{"compound": "B5 Be6 Cs1 Na2 O15", "space_group": "#5", "method": "r2SCAN meta-GGA", "Cs root mean square displacement (1D RMSD) at 0 K [Å]": 0.054, "Na root mean square displacement (1D RMSD) at 0 K [Å]": 0.068, "Be root mean square displacement (1D RMSD) at 0 K [Å]": 0.058, "B root mean square displacement (1D RMSD) at 0 K [Å]": 0.053, "O root mean square displacement (1D RMSD) at 0 K [Å]": 0.060}
{"compound": "La1 Sc1 Se3", "space_group": "#62", "method": "r²SCAN+rVV10", "La root mean square displacement (1D RMSD) at 0 K [Å]": 0.038, "Sc root mean square displacement (1D RMSD) at 0 K [Å]": 0.047, "Se root mean square displacement (1D RMSD) at 0 K [Å]": 0.042}
{"compound": "Cl6 Hf1 Ni1", "space_group": "#163", "method": "r²SCAN+U+rVV10", "Ni root mean square displacement (1D RMSD) at 0 K [Å]": 0.049, "Hf root mean square displacement (1D RMSD) at 0 K [Å]": 0.037, "Cl root mean square displacement (1D RMSD) at 0 K [Å]": 0.058}
{"compound": "Cr1 O4 Ta1", "space_group": "#109", "method": "r²SCAN+U", "Cr root mean square displacement (1D RMSD) at 0 K [Å]": 0.035, "Ta root mean square displacement (1D RMSD) at 0 K [Å]": 0.027, "O root mean square displacement (1D RMSD) at 0 K [Å]": 0.052}
{"compound": "ordered Cd₀.₇₅Zn₀.₂₅O", "space_group": "#31", "method": "r2SCAN meta-GGA", "Cd root mean square displacement (1D RMSD) at 0 K [Å]": 0.042, "Zn root mean square displacement (1D RMSD) at 0 K [Å]": 0.044, "O root mean square displacement (1D RMSD) at 0 K [Å]": 0.058}
{"compound": "MgTa2O6", "space_group": "P42/mnm", "method": "r2SCAN meta-GGA", "Mg root mean square displacement (1D RMSD) at 0 K [Å]": 0.050, "Ta root mean square displacement (1D RMSD) at 0 K [Å]": 0.030, "O root mean square displacement (1D RMSD) at 0 K [Å]": 0.053}
{"compound": "Be1 Cu2 Ge1 Te4", "space_group": "#82", "method": "r²SCAN+rVV10", "Cu root mean square displacement (1D RMSD) at 0 K [Å]": 0.050, "Be root mean square displacement (1D RMSD) at 0 K [Å]": 0.071, "Ge root mean square displacement (1D RMSD) at 0 K [Å]": 0.042, "Te root mean square displacement (1D RMSD) at 0 K [Å]": 0.038}
{"compound": "Fe1 Ga1 Nb1 Ru1", "space_group": "#216", "method": "r2SCAN meta-GGA", "Nb root mean square displacement (1D RMSD) at 0 K [Å]": 0.032, "Fe root mean square displacement (1D RMSD) at 0 K [Å]": 0.038, "Ru root mean square displacement (1D RMSD) at 0 K [Å]": 0.031, "Ga root mean square displacement (1D RMSD) at 0 K [Å]": 0.037}
{"compound": "Al1 B6 O18 Sc1 Sr6", "space_group": "#148", "method": "r2SCAN meta-GGA", "Sr root mean square displacement (1D RMSD) at 0 K [Å]": 0.040, "Sc root mean square displacement (1D RMSD) at 0 K [Å]": 0.041, "Al root mean square displacement (1D RMSD) at 0 K [Å]": 0.043, "B root mean square displacement (1D RMSD) at 0 K [Å]": 0.052, "O root mean square displacement (1D RMSD) at 0 K [Å]": 0.057}
{"compound": "Co1 Cs1 Sc1 Se3", "space_group": "#63", "method": "r²SCAN+rVV10", "Cs root mean square displacement (1D RMSD) at 0 K [Å]": 0.048, "Co root mean square displacement (1D RMSD) at 0 K [Å]": 0.047, "Sc root mean square displacement (1D RMSD) at 0 K [Å]": 0.050, "Se root mean square displacement (1D RMSD) at 0 K [Å]": 0.044}
{"compound": "Ca5 Sb2 Te2", "space_group": "#64", "method": "r²SCAN+rVV10", "Ca root mean square displacement (1D RMSD) at 0 K [Å]": 0.056, "Sb root mean square displacement (1D RMSD) at 0 K [Å]": 0.039, "Te root mean square displacement (1D RMSD) at 0 K [Å]": 0.043}
{"compound": "ZrMoGe", "space_group": "Pnma", "method": "r2SCAN meta-GGA", "Zr root mean square displacement (1D RMSD) at 0 K [Å]": 0.034, "Mo root mean square displacement (1D RMSD) at 0 K [Å]": 0.032, "Ge root mean square displacement (1D RMSD) at 0 K [Å]": 0.036}